Computed values

1. CaAlSiO4F [C2/c], electrons: HSE06 + SOC Seebeck coefficient at 900 K (doping 1e+18 per cm³) -542 μV/K, Seebeck coefficient at 900 K (doping 1e+19 per cm³) -345 μV/K, Seebeck coefficient at 900 K (doping 1e+20 per cm³) -162 μV/K